Computed values

compound & space group & case & method & remark & result \\
\hline
Cu$_{2}$TeI$_{3}$Br$_{3}$ & P1, #1 & - & vdW-DF2 & - & energy of mixing from Cu2TeBr6 and Cu2TeI6 in the R-3 structure 2.569 meV/atom \\
hexagonal Cr$_{2}$AlC (0001) on α2-Ti$_{3}$Al (0001) & - & - & r²SCAN+rVV10 & - & work of separation 5.47 J/m²; shortest distance across 2.70 Å; contact potential 0.32 eV \\
BiGaO$_{3}$ & Pcca, #54 & - & r²SCANh & - & formation energy -1.68 eV/atom \\
O3-NaRhO$_{2}$ & - & - & r2SCAN & - & field gradient Vzz (Na) -0.48 ×10²¹ V/m²; field gradient's asymmetry (Na) 0.00; quadrupole coupling size (Na) 1.21 MHz; highest NQR line (Na) 0.606 MHz; field gradient Vzz (Rh) -0.47 ×10²¹ V/m²; field gradient's asymmetry (Rh) 0.00 \\
m-ZrO$_{2}$ & - & O$_{i}$–Nb$_{Zr}$ pair & r2SCAN & Nb_Zr–O_i(-3) is lower with its parts further apart; the host may rearrange around Nb_Zr–O_i(-3) & binding energy (positive if they attract) (Nb_Zr(-1) + O_i(-2) → Nb_Zr–O_i(-3)) -0.03 eV \\
Mg$_{2}$WPt$_{9}$ & P4/mmm, #123 & - & r2SCAN & - & elastic constant (C11) 337 GPa; elastic constant (C12) 174 GPa; elastic constant (C13) 180 GPa; elastic constant (C33) 324 GPa; elastic constant (C44) 120 GPa; elastic constant (C66) 120 GPa \\
MgGe$_{2}$O$_{5}$ & Cmcm, #63 & - & MACE-MPA-0 (machine-learned potential) & - & volume 11.1 Å³/atom \\
cubic Sc$_{2}$O$_{3}$ & Ia-3, #206 & C$_{O}$ & HSE06 & - & transition level above valence band (-1/-2) 3.91 eV; transition level below conduction band (-1/-2) 1.81 eV \\
ordered Si$_{0.5}$Sn$_{0.5}$ & P-6m2, #187 & at 2 GPa & PBEsol & doubtful: the gap is so narrow that the bands may be crossed or inverted & calculated smallest direct gap 0.169 eV \\
ordered Ga$_{0.25}$Al$_{0.75}$N & Pm, #6 & - & r2SCAN & - & electrons per atom (filled shells, N 2p) 4.5; band centre from the valence band top (filled shells, N 2p) -2.39 eV \\
AgCuAl$_{2}$O$_{4}$ & P-6m2, #187 & V$_{O}$, 2g site at (0, 0, 0.18), under growth conditions most favorable to the defect & r²SCAN with HSE06 band edges & further charges may be stable & formation energy with Fermi level at valence band top (charge +2) 2.85 eV; formation energy with Fermi level at valence band top (charge +1) 3.13 eV; formation energy with Fermi level at valence band top (charge 0) 3.87 eV \\
Pd$_{6}$Cu$_{2}$Zn & Fmmm, #69 & - & r2SCAN & - & mean interband ε2 from 800 to 2500 nm 32 \\
AgAl$_{3}$As$_{2}$Se$_{2}$ & P-4m2, #115 & - & HSE06 & - & calculated smallest direct gap 2.088 eV \\
Co$_{2}$HfSi$_{2}$ & I4/mmm, #139 & - & MACE-MPA-0 (machine-learned potential) & - & volume 13.5 Å³/atom \\
Gd$_{2}$Ge$_{2}$O$_{7}$ & Fd-3m, #227 & at T = 300 K & r2SCAN & - & lattice thermal conductivity 5.9 W/(m K); isotopically pure lattice thermal conductivity 6.0 W/(m K); lattice thermal conductivity in 100 nm grains 3.9 W/(m K); lattice thermal diffusivity 2.2 mm²/s; isochoric heat capacity 2.75 MJ/(m³ K); heat capacity weighted anharmonic linewidth percent of frequency 2.3 \\
Y2Fe2Co15 & R-3m & - & r²SCAN+SOC & - & orbital moments (spins along a, Y) -0.010 μB \\
Ti$_{5}$Sn$_{3}$O & P6$_{3}$/mcm, #193 & - & r2SCAN & - & volume 16.6 Å³/atom \\
ordered Mg$_{0.5}$Zn$_{0.25}$Hg$_{0.25}$Te & Aem2, #39 & - & vdW-DF-cx & doubtful: it includes the strain energy of another functional's geometry & energy relative to the Pm order 0.974 meV/atom \\
La$_{5}$ZnSi$_{3}$ & P-62m, #189 & - & r2SCAN & - & log moment slope with log volume 1.92; hydrostatic bulk modulus 52.5 GPa \\
Mg$_{2}$Cr$_{5}$C$_{3}$ & P2$_{1}$/m, #11 & - & r2SCAN & - & density 4.89 g/cm³; energy above competing phases 62 meV/atom; cohesive energy 4.31 eV/atom; states at Fermi level 0.42 per eV per atom \\
ordered MoGe$_{0.5}$Si$_{1.5}$ & P4/nmm, #129 & - & PET-OMAD-S (machine-learned potential) & - & lowest optical phonon at the zone centre (negative if imaginary) 157.5 cm⁻¹ \\
Tl$_{2}$TbBiSe$_{4}$ & P2/m, #10 & - & r²SCAN+rVV10 & 4f levels left out & energy above hull 3 meV/atom; density 7.78 g/cm³; formation energy with spin-orbit coupling -0.992 eV/atom \\
PaPt$_{2}$Al(331) surface & Fm-3m, #225 & - & r2SCAN & perhaps lowered by a distortion & surface energy 1.07 J/m2 \\
GaTe & R3m & - & HSE06+SOC & - & undoped conductivity over relaxation time (a, 600 K) 0.00078 ×10¹⁸ per Ω m s; undoped conductivity over relaxation time (a, 900 K) 0.024 ×10¹⁸ per Ω m s; undoped conductivity over relaxation time (c, 600 K) 0.0015 ×10¹⁸ per Ω m s; undoped conductivity over relaxation time (c, 900 K) 0.042 ×10¹⁸ per Ω m s \\
AgMg$_{3}$S$_{4}$ & Pm-3m, #221 & - & r2SCAN & - & formation energy -1.26 eV/atom \\
PbMg$_{2}$As$_{2}$O$_{8}$ & R-3, #148 & constrained to the BaMg$_{2}$As$_{2}$O$_{8}$ lattice & HSE06 & - & mean distance to the nearest neighbour 1.847 Å; mean distance from the Pb site to its 12 nearest neighbours 3.092 Å \\
MoPdNi$_{2}$Ge$_{2}$ & P4mm, #99 & - & MACE-MPA-0 (machine-learned potential) & - & formation energy -0.26 eV/atom \\
rhombohedral Au1 N4 Sr8 & R-3m, #166 & (01-12)-oriented surface, terminated by 2 Sr, with AuN₂ beneath & r²SCAN+rVV10 & - & work function 2.24 eV \\
Zr$_{2}$Mg & I4/mmm, #139 & - & HSE06 & - & density of states within about 0.2 eV of the Fermi level 0.492 states/eV per atom; mean Fermi velocity 3.689 10⁵ m/s \\
ordered HfAsTe$_{0.5}$S$_{0.5}$ & Imm2, #44 & - & r2SCAN & - & states at the Fermi level per eV per atom of its element (Hf 5d) 0.11; states at the Fermi level per eV per atom of its element (As 4s) 0.001; states at the Fermi level per eV per atom of its element (As 4p) 0.074; states at the Fermi level per eV per atom of its element (Te 5s) 0.001; states at the Fermi level per eV per atom of its element (Te 5p) 0.067; states at the Fermi level per eV per atom of its element (S 3p) 0.043 \\
NbIBr$_{3}$Cl & P-1, #2 & - & r²SCAN+rVV10 & - & quadrupole coupling size (I) 388 MHz; highest NQR line (I) 106 MHz; field gradient Vzz (Cl) 7.11 ×10²¹ V/m²; field gradient's asymmetry (Cl) 0.07; quadrupole coupling size (Cl) 14.1 MHz; highest NQR line (Cl) 7.03 MHz \\
CaYAu2Ge2 & P-3m1 & - & HSEsol & - & lowest optical phonon at the zone centre (negative if imaginary) -48.93 cm⁻¹ \\